Computed values

[DFT (r2SCAN)] Hf₂BSe [R3m]: E_f = -1.1 eV atom⁻¹
[mBEEF] Pb₃Hg₄STe₆ [R3m] (remark: doubtful: it includes the strain energy of another functional's geometry): E_f = -0.3 eV atom⁻¹
[r²SCAN+rVV10] C₁₅H₁₂S₄ [P2₁2₁2]: E_f = 0.1 eV atom⁻¹
[DFT (r2SCAN)] TiWSbAs₃ [C2/m]: E_f = -0.3 eV atom⁻¹
[hybrid DFT (HSE06)] NbPt [P2/m]: E_f = -0.8 eV atom⁻¹
[DFT (r2SCAN)] Cu₃VSe₂S₂ [Cmm2]: E_f = -0.6 eV atom⁻¹
[optPBE-vdW] Mn₂Co₃Sn [Cmmm] (remark: doubtful: it includes the strain energy of another functional's geometry): E_f = 0.0 eV atom⁻¹
[PBEsol+SOC] Y₂PdGa [P4/mmm] (remark: doubtful: it includes the strain energy of another functional's geometry): E_f = -0.7 eV atom⁻¹